First-principles data

r²SCAN+U predicts that GaCrO₃ (C2/c) (600 K) has a cutoff frequency for 50% of the phonon heat transport in 100 nm grains of 98 cm⁻¹ and a cutoff frequency for 90% of the phonon heat transport in 100 nm grains of 269 cm⁻¹. r²SCAN predicts that 33R-SiC (300 K) has a cutoff frequency for 50% of the phonon heat transport in 100 nm grains of 299 cm⁻¹ and a cutoff frequency for 90% of the phonon heat transport in 100 nm grains of 460 cm⁻¹. r²SCAN+rVV10 predicts that Mg₂Ga₂Te₅ (P3̄m1) (300 K) has a cutoff frequency for 50% of the phonon heat transport in 100 nm grains of 52 cm⁻¹ and a cutoff frequency for 90% of the phonon heat transport in 100 nm grains of 81 cm⁻¹. r²SCAN+U gives CoAl4B2O10 (P21/c) (at 300 K) a cutoff frequency for 50% of the phonon heat transport in 100 nm grains of 134 cm⁻¹ and a cutoff frequency for 90% of the phonon heat transport in 100 nm grains of 348 cm⁻¹. r²SCAN predicts that Na2ZnGe2S6 (Cc) (at 300 K) has a cutoff frequency for 50% of the phonon heat transport in 100 nm grains of 32 cm⁻¹ and a cutoff frequency for 90% of the phonon heat transport in 100 nm grains of 147 cm⁻¹. r²SCAN predicts that kappa-Ga₂O₃ (300 K) has a cutoff frequency for 50% of the phonon heat transport in 100 nm grains of 67 cm⁻¹ and a cutoff frequency for 90% of the phonon heat transport in 100 nm grains of 257 cm⁻¹. r²SCAN gives La2YScS6 (P21/c) (at 300 K) a cutoff frequency for 50% of the phonon heat transport in 100 nm grains of 51 cm⁻¹ and a cutoff frequency for 90% of the phonon heat transport in 100 nm grains of 181 cm⁻¹. r²SCAN+U gives Li3Fe2(PO4)3 (R-3) (at 600 K) a cutoff frequency for 50% of the phonon heat transport in 100 nm grains of 69 cm⁻¹ and a cutoff frequency for 90% of the phonon heat transport in 100 nm grains of 218 cm⁻¹. r²SCAN gives MgHfNi₂Bi₂ (I4̄2d) (300 K) a cutoff frequency for 50% of the phonon heat transport in 100 nm grains of 59 cm⁻¹ and a cutoff frequency for 90% of the phonon heat transport in 100 nm grains of 109 cm⁻¹. r²SCAN predicts that CuCr₄GeS₈ (F4̄3m) (600 K) has a cutoff frequency for 50% of the phonon heat transport in 100 nm grains of 70 cm⁻¹ and a cutoff frequency for 90% of the phonon heat transport in 100 nm grains of 183 cm⁻¹. r²SCAN+U predicts that LaTi(PO₄)₂ (C2) (600 K) has a cutoff frequency for 50% of the phonon heat transport in 100 nm grains of 79 cm⁻¹ and a cutoff frequency for 90% of the phonon heat transport in 100 nm grains of 463 cm⁻¹. r²SCAN predicts that Ca₃AlAs₃ (Pnma) (300 K) has a cutoff frequency for 50% of the phonon heat transport in 100 nm grains of 69 cm⁻¹ and a cutoff frequency for 90% of the phonon heat transport in 100 nm grains of 148 cm⁻¹. r²SCAN gives yavapaiite-type BaGe(PO₄)₂ (600 K) a cutoff frequency for 50% of the phonon heat transport in 100 nm grains of 122 cm⁻¹ and a cutoff frequency for 90% of the phonon heat transport in 100 nm grains of 450 cm⁻¹. r²SCAN gives Ba₃Sc₂WO₉ (P3̄m1) (300 K) a cutoff frequency for 50% of the phonon heat transport in 100 nm grains of 90 cm⁻¹ and a cutoff frequency for 90% of the phonon heat transport in 100 nm grains of 324 cm⁻¹. r²SCAN gives InGa2AlO6 (C2/c) (at 600 K) a cutoff frequency for 50% of the phonon heat transport in 100 nm grains of 89 cm⁻¹ and a cutoff frequency for 90% of the phonon heat transport in 100 nm grains of 233 cm⁻¹. r²SCAN+U gives BaMnF₅ (P2₁2₁2₁) (300 K) a cutoff frequency for 50% of the phonon heat transport in 100 nm grains of 46 cm⁻¹ and a cutoff frequency for 90% of the phonon heat transport in 100 nm grains of 154 cm⁻¹. r²SCAN predicts that Ba₃Co(CN)₃ (P6₃/m) (300 K) has a cutoff frequency for 50% of the phonon heat transport in 100 nm grains of 49 cm⁻¹. r²SCAN predicts that Tb₂SiO₄Se (Pbcm) (300 K) has a cutoff frequency for 50% of the phonon heat transport in 100 nm grains of 73 cm⁻¹ and a cutoff frequency for 90% of the phonon heat transport in 100 nm grains of 316 cm⁻¹. r²SCAN+rVV10 gives MgZnTe2 (Pna21) (at 300 K) a cutoff frequency for 50% of the phonon heat transport in 100 nm grains of 42 cm⁻¹ and a cutoff frequency for 90% of the phonon heat transport in 100 nm grains of 88 cm⁻¹. r²SCAN predicts that RuAsP (Pmn21) (at 300 K) has a cutoff frequency for 50% of the phonon heat transport in 100 nm grains of 134 cm⁻¹ and a cutoff frequency for 90% of the phonon heat transport in 100 nm grains of 232 cm⁻¹. r²SCAN+U predicts that Mg6CoMnO8 (P4/mmm) (at 300 K) has a cutoff frequency for 50% of the phonon heat transport in 100 nm grains of 160 cm⁻¹ and a cutoff frequency for 90% of the phonon heat transport in 100 nm grains of 361 cm⁻¹. r²SCAN gives YAgW₂O₈ (C2/m) (600 K) a cutoff frequency for 50% of the phonon heat transport in 100 nm grains of 100 cm⁻¹ and a cutoff frequency for 90% of the phonon heat transport in 100 nm grains of 720 cm⁻¹. r²SCAN+rVV10 predicts that AsI₃ (R3̄) (300 K) has a cutoff frequency for 50% of the phonon heat transport in 100 nm grains of 28 cm⁻¹ and a cutoff frequency for 90% of the phonon heat transport in 100 nm grains of 169 cm⁻¹. r²SCAN predicts that Tl2Ag2US4 (C2/m) (at 300 K) has a cutoff frequency for 50% of the phonon heat transport in 100 nm grains of 33 cm⁻¹ and a cutoff frequency for 90% of the phonon heat transport in 100 nm grains of 188 cm⁻¹.